Q: What does MACE-MPA-0 (machine-learned potential) give for monoclinic ZnCuY (C2/m)?
A: The minimum optical phonon frequency ω_min at the Γ point (imaginary modes negative) is 71.24 cm-1.

Q: What does r2SCAN+rVV10 with HSE06 band edges give for a vacancy on the Ag sublattice in tetragonal AlCd2AgTe4 (I-42m) (growth conditions giving the lowest defect formation energy)?
A: The formation energy ΔEf with the Fermi level at the center of the bandgap is 0.06 eV.

Q: What does DFT (r2SCAN) give for CsBaRhH6 (F-43m)?
A: The nearest-neighbour Rh–H distance is 1.67 Å, the nearest-neighbour Ba–H distance is 2.99 Å and the nearest-neighbour Cs–H distance is 2.99 Å.

Task: estimate the HSE06 + spin-orbit coupling result for hole carriers in triclinic Hf3CeO8 (P1).
Answer: Seebeck coefficient at 300 K and a carrier concentration of 1e+18 cm⁻³ 642 μV/K, Seebeck coefficient at 300 K and a carrier concentration of 1e+19 cm⁻³ 445 μV/K, Seebeck coefficient at 300 K and a carrier concentration of 1e+20 cm⁻³ 254 μV/K and Seebeck coefficient at 300 K and a carrier concentration of 1e+21 cm⁻³ 106 μV/K

Q: What does r2SCAN+rVV10 give for monoclinic UCe2Cs2S6 (C2/m)?
A: The μ0M is 0.13 T.

Q: What does DFT (r2SCAN) give for cubic LaCa3P3 (P213) (temp. 600 K)?
A: The frequency at 50% cumulative lattice thermal conductivity for 100 nm grains is 54 cm-1 and the frequency at 90% cumulative lattice thermal conductivity for 100 nm grains is 199 cm-1.

Q: What does DFT (r2SCAN) give for La3Ni (Pnma)?
A: The calculated electronic band gap is 0.00 eV.

Q: What does DFT (r2SCAN) give for tetragonal Ir5Ta4Sb5 (I-4) (temp. 300 K)?
A: The κL along a is 12 W m-1 K-1, the lattice contribution to the b-axis thermal conductivity is 12 W m-1 K-1 and the LTC along the c-axis is 13 W m-1 K-1.

Q: What does DFT (r2SCAN) give for tetragonal Ga2PdIrCa (P4/nmm)?
A: The nearest-neighbour Ir–Ga distance is 2.44 Å, the nearest-neighbour Pd–Ga distance is 2.52 Å and the nearest-neighbour Ca–Ir distance is 3.16 Å.

Task: estimate the hybrid DFT (HSE06) result for rhombohedral HgCsN3O6 (R3) (remark: doubtful: two programs disagree under PBEsol).
Answer: calculated electronic band gap 2.52 eV

Q: What does r2SCAN+rVV10 give for C12H14Cl4CuF2N2 (P21/c)?
A: The hull distance is 167 meV/atom, the cohesive energy is 4.54 eV/atom and the theoretical density is 1.88 g cm⁻³.

Task: estimate the r2SCAN-L result for Sb substituting for Se in CuAl2Se4 (P-42m) (1 in 16) (remark: doubtful: it includes the strain energy of another functional's geometry).
Answer: energy of substitution 1.40 eV

Q: What does DFT (r2SCAN) give for Heusler AlPt2Sc?
A: The scandium 3d occupation number per atom is 1.8, the scandium 3d band centre (filled states only, Fermi level at zero) is -3.40 eV, the platinum 5d occupation number per atom is 9.0, the platinum 5d band centre (filled states only, Fermi level at zero) is -3.91 eV, the aluminum 3p occupation number per atom is 2.4 and the aluminum 3p band centre (filled states only, Fermi level at zero) is -4.13 eV.

Q: What does HSE06 + spin-orbit coupling give for mobile electrons in rhombohedral Cd5SeS4 (R3m)?
A: The (S²σ/τ)_max at T = 300 K is 1.6 ×10¹⁰ W/(m K² s), the (S²σ/τ)_max at T = 600 K is 4.4 ×10¹⁰ W/(m K² s) and the (S²σ/τ)_max at T = 900 K is 8.2 ×10¹⁰ W/(m K² s).

Q: What does DFT (r2SCAN) give for orthorhombic Sr3B2O6 (Pnnm)?
A: The calculated electronic band gap is 4.18 eV.

Task: estimate the DFT (r2SCAN) result for tetragonal NaLi3N4H8 (I-4).
Answer: principal component of the electric field gradient at the sodium site -1.48 ×10²¹ V/m², quadrupole asymmetry parameter for sodium 0.00, Na quadrupolar coupling magnitude 3.73 MHz, highest nuclear quadrupole resonance frequency of sodium 1.86 MHz, principal component of the electric field gradient at the nitrogen site -7.59 ×10²¹ V/m² and quadrupole asymmetry parameter for nitrogen 0.81

Q: What does DFT (r2SCAN) give for rhombohedral Al6AuPdBa2 (R-3m)?
A: The interband part of Im ε(ω) at a photon energy of 3 eV is 17 and the interband part of Im ε(ω) at a photon energy of 5 eV is 4.0.

Q: What does DFT (r2SCAN) give for Y6IrS5 (C2/m)?
A: The absorption cross section per unit volume of a small sphere in water from 400 to 700 nm is 22 μm²/μm³ and the absorption cross section per unit volume of a small sphere in water from 700 to 1350 nm is 9.9 μm²/μm³.

Task: estimate the HSEsol result for the tetragonal Ag4Au4Pd (001) surface (I4/mmm) (film 6.0 angstroms in thickness) (remark: doubtful: the k-mesh, or the interpolation on it, may be too coarse).
Answer: DOS near EF (about ±0.2 eV) 0.275 states/eV per atom

Task: estimate the DFT (r2SCAN) result for SrNi2RuGa4 (R-3m).
Answer: nickel 3d occupation number per atom 8.9, nickel 3d band centre (filled states only, Fermi level at zero) -1.97 eV, ruthenium 4d occupation number per atom 7.5, ruthenium 4d band centre (filled states only, Fermi level at zero) -2.56 eV, gallium 4s occupation number per atom 1.2 and gallium 4s band centre (filled states only, Fermi level at zero) -6.75 eV

Q: What does hybrid DFT (HSE06) give for tetragonal Ni2YbSi2 (I4/mmm) (+1.5% isotropic strain within the (100) plane)?
A: The V/N is 15.3 Å3/atom.

Q: What does DFT (r2SCAN) give for triclinic RhZr6N (P-1)?
A: The average interband ε₂ between 800 and 2500 nm is 41.

Task: estimate the r2SCAN+rVV10 with HSE06 band edges result for P-6m2 MoC(10-11) on P-3m1 MgO2H2(0001) (remark: this method failed a lab check: a barrier's change between two metals on one substrate).
Answer: Schottky barrier to the conduction band 2.02 eV and Schottky barrier to the valence band 4.52 eV

Q: What does WC give for orthorhombic Ga2Cu3Ag3 (Pmmm) (remark: doubtful: it includes the strain energy of another functional's geometry)?
A: The enthalpy of formation is -0.01 eV/atom.

Task: estimate the DFT (r2SCAN) result for monoclinic GaNi2As (P21/c).
Answer: enthalpy of formation -0.33 eV/atom

Q: What does DFT (r2SCAN) give for cubic Zn3MgSe4 (P-43m)?
A: The hole Fröhlich mass is 0.78 m₀ and the electron Fröhlich mass is 0.15 m₀.

Task: estimate the DFT (r2SCAN) result for orthorhombic Tl11Cd2Cs5 (Amm2).
Answer: K0 13 GPa

Q: What does r2SCAN+rVV10 and r2SCAN give for tetragonal La2CaSe4 (I-42d)?
A: The Fröhlich coupling constant α for electrons is 1.45, the electron polaron binding energy Ep is 38 meV, the electron effective mass including polaronic renormalisation is 0.78 m₀ and the average ħω_LO is 26 meV.

Q: What does r2SCAN+U give for tetragonal FeCuYRaO5 (P4mm)?
A: The maximum sphere-projected spin moment is 3.71 Bohr magnetons.

Q: What does DFT-PBEsol give for BaMg2CdGa (I4mm)?
A: The second-order elastic constant C33 is 50.90 GPa, the second-order elastic constant C44 is 22.80 GPa, the intraband plasma frequency ωp (isotropic average) is 4.106 eV, the unscreened plasma energy in the basal plane is 3.686 eV, the Drude plasma energy ħω_p along the c axis is 4.837 eV and the mean ρ0 × λ over crystal directions is 17.14 10⁻¹⁶ Ω m².

Q: What does r2SCAN with HSE06 band edges give for Mg on Y's site in YAlO3 (Pnma)?
A: The full width at half maximum of the emission band at 300 K for electron capture at charge 0 is 0.73 eV.

Task: estimate the DFT (r2SCAN) result for orthorhombic AlGaNAs (Pmn21).
Answer: minimum optical phonon frequency ω_min at the Γ point (imaginary modes negative) 74.10 cm-1